First-principles data

Formula; Space group; Functional; Result
Mg6Pd2Zn; P-3m1, No. 164; DFT (r2SCAN); "Vzz(Pd) -1.63 ×10²¹ V/m²; EFG asymmetry parameter η at the Pd site 0.00; size of the Pd NMR quadrupolar coupling CQ 26.0 MHz; highest zero-field quadrupole resonance frequency of the Pd nuclei 7.80 MHz; Vzz(Zn) 0.83 ×10²¹ V/m²; EFG asymmetry parameter η at the Zn site 0.00"
hexagonal HfRuP; -; DFT (r2SCAN); "Vzz(Hf) -10.9 ×10²¹ V/m²; EFG asymmetry parameter η at the Hf site 0.53; size of the Hf NMR quadrupolar coupling CQ 889 MHz; highest zero-field quadrupole resonance frequency of the Hf nuclei 185 MHz; Vzz(Ru) -4.58 ×10²¹ V/m²; EFG asymmetry parameter η at the Ru site 0.60"
FrTl2NbS4; I-42m, No. 121; r2SCAN+rVV10; "Vzz(Fr) -21.6 ×10²¹ V/m²; EFG asymmetry parameter η at the Fr site 0.00; Vzz(Tl) -15.8 ×10²¹ V/m²; EFG asymmetry parameter η at the Tl site 0.06; Vzz(Nb) 3.59 ×10²¹ V/m²; EFG asymmetry parameter η at the Nb site 0.00"
Rb3ScO3; C2/m, No. 12; DFT (r2SCAN); "Vzz(Sc) 5.88 ×10²¹ V/m²; EFG asymmetry parameter η at the Sc site 0.35; size of the Sc NMR quadrupolar coupling CQ 31.3 MHz; highest zero-field quadrupole resonance frequency of the Sc nuclei 6.61 MHz"
ScZrCu3; C2/m, No. 12; DFT (r2SCAN); "Vzz(Sc) -1.01 ×10²¹ V/m²; EFG asymmetry parameter η at the Sc site 0.66; size of the Sc NMR quadrupolar coupling CQ 5.39 MHz; highest zero-field quadrupole resonance frequency of the Sc nuclei 1.10 MHz; Vzz(Zr) 5.35 ×10²¹ V/m²; EFG asymmetry parameter η at the Zr site 0.57"
Zr5RhSb3; P63/mcm, No. 193; DFT (r2SCAN); "Vzz(Rh) -7.96 ×10²¹ V/m²; EFG asymmetry parameter η at the Rh site 0.00; Vzz(Sb) 5.47 ×10²¹ V/m²; EFG asymmetry parameter η at the Sb site 0.13; size of the Sb NMR quadrupolar coupling CQ 71.8 MHz; highest zero-field quadrupole resonance frequency of the Sb nuclei 21.5 MHz"
C12H10I3N2Sb; P-1; r2SCAN+rVV10; "Vzz(Sb) 18.3 ×10²¹ V/m²; EFG asymmetry parameter η at the Sb site 0.36; size of the Sb NMR quadrupolar coupling CQ 240 MHz; highest zero-field quadrupole resonance frequency of the Sb nuclei 70.2 MHz"
AlCr2VS6; R3; DFT (r2SCAN); "Vzz(Al) 0.20 ×10²¹ V/m²; EFG asymmetry parameter η at the Al site 0.00; size of the Al NMR quadrupolar coupling CQ 0.713 MHz; highest zero-field quadrupole resonance frequency of the Al nuclei 0.214 MHz; Vzz(V) 7.01 ×10²¹ V/m²; EFG asymmetry parameter η at the V site 0.00"
HgZnO2; I-42d, No. 122; DFT (r2SCAN); "Vzz(Zn) -0.32 ×10²¹ V/m²; EFG asymmetry parameter η at the Zn site 0.00; size of the Zn NMR quadrupolar coupling CQ 0.952 MHz; highest zero-field quadrupole resonance frequency of the Zn nuclei 0.286 MHz; Vzz(O) -1.85 ×10²¹ V/m²; EFG asymmetry parameter η at the O site 0.19"
MgMo3S4; P-1, No. 2; DFT (r2SCAN); "Vzz(Mg) -1.93 ×10²¹ V/m²; EFG asymmetry parameter η at the Mg site 0.67; size of the Mg NMR quadrupolar coupling CQ 9.27 MHz; highest zero-field quadrupole resonance frequency of the Mg nuclei 2.59 MHz"
beta-K2CO3; C2/c, No. 15; DFT (r2SCAN); "Vzz(C) 3.11 ×10²¹ V/m²; EFG asymmetry parameter η at the C site 0.01"
C18H20CuN6O8; P-1, No. 2; r2SCAN+rVV10; "Vzz(Cu) -17.8 ×10²¹ V/m²; EFG asymmetry parameter η at the Cu site 0.42; size of the Cu NMR quadrupolar coupling CQ 94.7 MHz; highest zero-field quadrupole resonance frequency of the Cu nuclei 48.7 MHz"